| Formula | Symmetry | Case | Method | Result |
|---|---|---|---|---|
| rhombohedral MgTi2C(11-20) surface | R-3m, no. 166 | 4.6 Å thick film | PBEsol+DMFT | Sommerfeld coefficient γ 13.948 mJ/(mol K²) |
| Sc2NbGaC | P4/mmm | - | PBEsol+DMFT | Sommerfeld coefficient γ 8.305 mJ/(mol K²) |
| tetragonal BaSrPdO4 | I4mm, no. 107 | - | r²SCAN | distance to the convex hull 63 meV/atom; atomization energy per atom 4.75 eV/atom; total density of states (TDOS) at E_F 0.26 per eV per atom; Sommerfeld parameter γ from the bare DOS at E_F 4.34 mJ/(mol K²); crystal density 6.39 g/cm^3 |
| orthorhombic Ca3Ag2Al9 | Immm, no. 71 | - | r²SCAN | distance to the convex hull 22 meV/atom; atomization energy per atom 3.44 eV/atom; total density of states (TDOS) at E_F 0.20 per eV per atom; Sommerfeld parameter γ from the bare DOS at E_F 6.6 mJ/(mol K²); crystal density 3.43 g/cm^3 |
| Mg14AlSi | P-6m2 | - | r²SCAN | distance to the convex hull 76 meV/atom; atomization energy per atom 1.98 eV/atom; total density of states (TDOS) at E_F 0.40 per eV per atom; Sommerfeld parameter γ from the bare DOS at E_F 15.2 mJ/(mol K²); crystal density 1.93 g/cm^3 |
| monoclinic V3Co7(1 0 0) surface | C2/m, no. 12 | 6.2 Å thick film | PBEsol+DMFT | Sommerfeld coefficient γ 63.70 mJ/(mol K²) |
| BaZnO2 | P3121 | - | r²SCAN | isochoric molar heat capacity at 50 K 23.6 J/(mol K); isochoric molar heat capacity at 100 K 50.0 J/(mol K); isochoric molar heat capacity at 200 K 75.6 J/(mol K); isochoric molar heat capacity at 298 K 86.4 J/(mol K); isochoric molar heat capacity at 600 K 96.0 J/(mol K); isochoric molar heat capacity at 1000 K 98.4 J/(mol K) |
| orthorhombic GeSi11 | Pmm2, no. 25 | - | r²SCAN | lowest zone-center optical phonon frequency (negative if imaginary) 94.85 cm^-1; average linear CTE at room temperature 2.808 ppm/K; Grüneisen coefficient at a temperature of 300 K 0.491; heat capacity at constant pressure (300 K) 240.4 J/(mol K); standard entropy at 298.15 K 238.1 J/(mol K) |
| tetragonal MnPaNSe2 | P4/nmm, no. 129 | - | r²SCAN | distance to the convex hull 30 meV/atom; atomization energy per atom 5.45 eV/atom; total density of states (TDOS) at E_F 0.14 per eV per atom; Sommerfeld parameter γ from the bare DOS at E_F 1.70 mJ/(mol K²); crystal density 7.85 g/cm^3; ΔH_f (incl. SOC) -1.570 eV/atom |
| tetragonal MnIr3Al2 | P4/mmm, no. 123 | - | r²SCAN | distance to the convex hull 15 meV/atom; atomization energy per atom 6.15 eV/atom; total density of states (TDOS) at E_F 0.21 per eV per atom; Sommerfeld parameter γ from the bare DOS at E_F 3.00 mJ/(mol K²); crystal density 13.89 g/cm^3; ΔH_f (incl. SOC) -0.827 eV/atom |
| orthorhombic YRhGe | Cmcm, no. 63 | - | r²SCAN | distance to the convex hull 32 meV/atom; atomization energy per atom 5.50 eV/atom; total density of states (TDOS) at E_F 0.36 per eV per atom; Sommerfeld parameter γ from the bare DOS at E_F 2.58 mJ/(mol K²); crystal density 7.82 g/cm^3 |
| monoclinic Ca2GeSi2 | C2/m, no. 12 | - | r²SCAN | distance to the convex hull 96 meV/atom; atomization energy per atom 3.94 eV/atom; total density of states (TDOS) at E_F 0.25 per eV per atom; Sommerfeld parameter γ from the bare DOS at E_F 3.00 mJ/(mol K²); crystal density 3.06 g/cm^3 |